Calculated properties

[PBE] orthorhombic ordered Nb0.5Ta0.5Mo in #65 (remark: doubtful): average Fermi velocity = 5.829 10⁵ m/s
[LDA] barium metal-I (remark: doubtful): average Fermi velocity = 3.792 10⁵ m/s